Computed values

Crystal	Space group	Method	Remark	Result
monoclinic ZrCl₄	P2/c, #13	r2SCAN+D3	-	unit cell volume (10 atoms) 276.0 Å³
delafossite CuInO2	R-3m	LAK	-	unit cell volume (hexagonal axes, Z = 3) 170.3 Å³
cubic TaRu₃	Pm-3m, #221	DFT-r2SCAN	-	unit cell volume (Z = 1) 58.04 Å³; volume per atom 14.51 Å³
rhombohedral Co₆Pd	R-3m, #166	MEAM (force field)	-	unit cell volume (hexagonal axes) 245.9 Å³; number of atoms in the cell 21; volume per atom 11.71 Å³
tetragonal InScSe₂	I4/mcm, #140	MACE-MPA-0 (machine-learned potential)	-	unit cell volume (16 atoms) 455.4 Å³
PbSn2ZnSe4	Cm	MACE-MPA-0 (machine-learned potential)	-	unit cell volume 463.1 Å³; number of atoms in the cell 16; volume per atom 28.95 Å³
monoclinic CSi₂N₄	P2₁/m, #11	DFT-PBEsol	-	unit cell volume (14 atoms) 126.0 Å³; volume per atom 9.003 Å³
tetragonal AgInAt₄	I-4, #82	DFT-PBEsol	-	unit cell volume 509.1 Å³; number of formula units Z 2; volume per atom 42.42 Å³
cubic BaSr₃O₄	Pm-3m, #221	SevenNet-0 (machine-learned potential)	-	unit cell volume 151.2 Å³; number of formula units Z 1
tetragonal Ti₂MoPd	P4/mmm, #123	DFT (LDA)	-	unit cell volume (Z = 1) 59.32 Å³
CaMgNb2P4	P4/mmm	MACE-MPA-0 (machine-learned potential)	-	unit cell volume 146.0 Å³; number of atoms in the cell 8
tetragonal CuZr₂Sb₃	P-4m2, #115	LAK	-	unit cell volume (6 atoms) 138.9 Å³
cubic Li₃DyPd₈Sn₄	Pm-3m, #221	DFT-r2SCAN	-	unit cell volume (Z = 1) 265.8 Å³
tetragonal K₂PtH₄	I4/mmm, #139	PET-OMat-S (machine-learned potential)	-	unit cell volume (Z = 2) 262.1 Å³
orthorhombic Mo₅RuRhAl	Pmm2, #25	DFT-PBEsol	-	unit cell volume (8 atoms) 117.5 Å³
AgCNS	C2/c	DFT-r2SCAN	doubtful: it relaxed to a cell whose proportions differ from the given one's by over 8%	unit cell volume 572.1 Å³; number of formula units Z 8
monoclinic BaPd₂S₄	P2₁/m, #11	DFT-PBEsol	-	unit cell volume (14 atoms) 300.8 Å³
monoclinic SiSSe	C2/m, #12	SevenNet-0+D3(BJ) (machine-learned potential)	-	unit cell volume (Z = 4) 302.2 Å³
cubic MgZrRuGa	F-43m, #216	SevenNet-l3i5 (machine-learned potential)	-	unit cell volume 277.1 Å³; number of formula units Z 4
tetragonal NaYF₄	P4/mmm, #123	DFT-r2SCAN	-	unit cell volume 77.85 Å³; number of formula units Z 1
rhombohedral Al₅N₂As₃	R3m, #160	DFT-r2SCAN	-	unit cell volume (hexagonal axes) 521.7 Å³; number of formula units Z 3
monoclinic Na₂H₂S	C2/c, #15	DFT-PBEsol	-	unit cell volume 287.9 Å³; number of atoms in the cell 20
monoclinic RbGeI₃	P2₁/m, #11	DFT-PBE	-	unit cell volume (Z = 2) 463.1 Å³
cubic Ti₂NbRu	Fm-3m, #225	DFT-r2SCAN	-	unit cell volume 250.2 Å³; number of atoms in the cell 16